DFT results

Ba2Sr3InAl5 in P-6m2 was studied in r²SCAN, where its interband ε2 (0.5 eV) equals 41, its interband ε2 (0.75 eV) equals 25, its interband ε2 (1 eV) equals 31, its interband ε2 (1.25 eV) equals 25, its interband ε2 (1.5 eV) equals 18 and its interband ε2 (2 eV) equals 16. Fe5Pt4Ni in Pmmm was studied in MS1, where its density of states within about 0.2 eV of the Fermi level equals 0.590 states/eV per atom, its spin polarisation near the Fermi level equals -39.49 % and its largest spin moment on one atom equals 3.089 μB. CI3F3Si in C2/m was studied in DFT-LDA (remark: doubtful), where its hole mass (harmonic mean over directions) equals 1.696 m_e. The neutral point defect Vac_O in CrVO4-type TiPO4 (8f position, fractional coordinates 0, 0.24, 0.05, oxygen-rich environment) was studied in r2SCAN+U, where its change of net moment equals 0.0 μB. Within HSE, the neutral point defect O_i in Sc2In2S in R-3m (vs. pure elements, 35 atoms/cell) (remark: doubtful: it includes the strain energy of another functional's geometry) is found to have a formation energy of -3.74 eV. Within MS-PBEl, Ti2OsRu3Si2 in Pn-3m is found to have a formation energy of -0.87 eV/atom. Sr6ScCr(BO3)6 in R-3 was studied in r2SCAN+U, where its hole mass (in the ab plane) equals 22 m_e and its hole mass (along c) equals 28 m_e. Sr3DyRhO6 in R-3c was studied in r²SCAN, where its vibrational free energy (50 K) equals 53 meV/atom, its vibrational free energy (100 K) equals 52 meV/atom, its vibrational free energy (200 K) equals 40 meV/atom, its vibrational free energy (298 K) equals 20 meV/atom, its vibrational free energy (600 K) equals -79 meV/atom and its vibrational free energy (1000 K) equals -268 meV/atom. Within HSE06 with spin–orbit coupling, electrons as charge carriers in ordered CuAlTe1.5Se0.5 in C2 is found to have a Seebeck coefficient at 900 K (doping 1e+18 per cm³) of -511 μV/K, a Seebeck coefficient at 900 K (doping 1e+19 per cm³) of -325 μV/K, a Seebeck coefficient at 900 K (doping 1e+20 per cm³) of -199 μV/K and a Seebeck coefficient at 900 K (doping 1e+21 per cm³) of -110 μV/K. La2CoRhN in P4/mmm was studied in r²SCAN (remark: metallic, and in good metals electrons carry most of the heat), where its bulk over shear modulus equals 2.72, its longitudinal sound speed equals 4.57 km/s, its transverse sound speed equals 2.27 km/s, its mean sound speed equals 2.55 km/s, its Debye temperature equals 283 K and its minimum lattice thermal conductivity equals 0.70 W/(m K). Within r²SCAN, Na2AuH5 in I4mm is found to have a formation energy of -0.15 eV/atom. SrIr2Sn2 in I4/mmm was studied in r²SCAN, where its wavelength (dip in reflectance) equals 480 nm and its reflectance (dip in reflectance) equals 39 %. PtSe2O5 in C2/c (evaluated at temperature T = 600 K) was studied in r2SCAN+rVV10, where its lattice thermal conductivity equals 1.8 W/(m K), its isotopically pure lattice thermal conductivity equals 1.8 W/(m K), its lattice thermal conductivity in 100 nm grains equals 1.6 W/(m K), its lattice thermal diffusivity equals 0.68 mm²/s, its isochoric heat capacity equals 2.64 MJ/(m³ K) and its heat capacity weighted anharmonic linewidth percent of frequency equals 3.9. Within PET-MAD-S 1.6 (machine-learned potential), TiZn2Ge in P4/mmm is found to have a lowest optical phonon at the zone centre (negative if imaginary) of 135.4 cm⁻¹. Within r²SCAN, a (101)-oriented SrAgVO4 surface in P2_1/m (top layer O, then 3 O, from the bulk band edges) is found to have a surface electron affinity of 3.29 eV. Within r2SCAN+rVV10, La4Ir2Te in R-3m is found to have a permittivity at 633 nm (ε1) of 1.7 and a permittivity at 633 nm (ε2) of 7.9. Within r2SCAN shifted to the HSE06 gap, K2CuPu3O12 in C2/m is found to have a refractive index at 589 nm (nearly perpendicular to the ab plane) of 2.38, a refractive index at 589 nm (along b) of 2.49 and a refractive index at 589 nm (at 9° from a) of 2.70. A sheet of InGa5Se2S4 in Cm (1 layer) was studied in r2SCAN+D3(BJ), where its electron effective mass equals 0.22 m_e. BaIn(BF4)F2 in P1 was studied in r²SCAN, where its highest polar longitudinal frequency equals 1158 cm-1. HfRuIrAl in F-43m was studied in r2SCAN with spin–orbit coupling (remark: The undoped crystal's own electrons and holes change the coefficient by 10 μV/K or more up to 10¹⁹ per cm³ at 300 K, up to 10¹⁹ at 600 K and up to 10²⁰ at 900 K, and the second set's often at heavier doping and lower temperature too. Those values, of which some even have their sign reversed, hang on the gap, and on giving electrons and holes the same relaxation time. HSE06 gives these bands a gap of 0.49 eV), where its undoped Seebeck coefficient (300 K) equals -6 μV/K, its undoped Seebeck coefficient (600 K) equals -28 μV/K and its undoped Seebeck coefficient (900 K) equals -20 μV/K. K2ThI2Br4 in C2/m was studied in LAK (remark: doubtful: it includes the strain energy of another functional's geometry), where its formation energy equals -2.03 eV/atom. Within r2SCAN+D3(BJ), a freestanding sheet of Hf3S2SeTe3 in Cm (1L) is found to have a cleavage energy of 0.31 J/m2. Within r²SCAN, BaYCuSe3 in Cmcm (-3% (001) biaxial strain, out-of-plane dimension fixed) is found to have an energy relative to the unstrained cell of 19.78 meV/atom and a mean in-plane stress, positive in tension of -4.375 GPa. HfTiCo2Sb2 in Pm was studied in r²SCAN, where its elastic constant (C11) equals 266 GPa, its elastic constant (C12) equals 110 GPa, its elastic constant (C13) equals 82.9 GPa, its elastic constant (C22) equals 266 GPa, its elastic constant (C23) equals 82.0 GPa and its elastic constant (C33) equals 294 GPa.